r²SCAN predicts that Na2Er2B2TeO10 (space group P21/c) has a vibrational free energy (50 K) of 82 meV/atom, a vibrational free energy (100 K) of 81 meV/atom, a vibrational free energy (200 K) of 72 meV/atom, a vibrational free energy (298 K) of 56 meV/atom, a vibrational free energy (600 K) of -25 meV/atom and a vibrational free energy (1000 K) of -185 meV/atom.